Calculated properties

vdW-DF3-opt2 run on RaBaF₄ (space group R3̄m) finished: volume of the conventional unit cell (hexagonal axes, Z = 3) = 370.8 Å³
r²SCAN run on Lu2O2(SO3) (space group Cc) finished: unit cell volume (32 atoms) = 388.2 Å³, volume per atom = 12.13 Å³
SevenNet-l3i5 (machine-learned potential) run on Y8Au (space group P-62m) finished: unit-cell volume = 278.2 Å³, number of atoms in the cell = 9
LDA run on Cs2RbI3 (space group P-3m1) finished: volume of the unit cell = 294.2 Å³, number of formula units Z = 1
HSE06 run on Sr₂LuTaO₆ (space group C2/m) finished: volume of the unit cell (Z = 2) = 276.4 Å³
r²SCAN+rVV10 run on Fe₃GeO₄ (space group I4̄2m) (remark: not the ground state) finished: unit cell volume = 202.6 Å³, number of atoms in the cell = 16
r²SCAN+U+rVV10 run on RbCaTiBr₆ (space group C2/c) finished: unit-cell volume = 1276 Å³, number of formula units Z = 4
r²SCAN run on Ca₂Ru (space group Fm3̄m) finished: cell volume (Z = 4) = 321.1 Å³, volume per atom = 26.76 Å³